DFT results

r²SCAN predicts that RbZnPO4 (P21) has an elastic stiffness constant C46 of -4.0 GPa. r2SCAN+rVV10 gives Y4GaTe2Se (P2/m) an elastic stiffness constant C46 of 20.4 GPa. r2SCAN+rVV10 gives alpha-Hg2MoO4 (C2/c) an elastic stiffness constant C46 of -0.4 GPa. r2SCAN+rVV10 and r2SCAN predicts that AlBiBa2S5 (No. 36) has an elastic stiffness constant C44 of 19.2 GPa, an elastic stiffness constant C55 of 38.5 GPa and an elastic stiffness constant C66 of 28.4 GPa.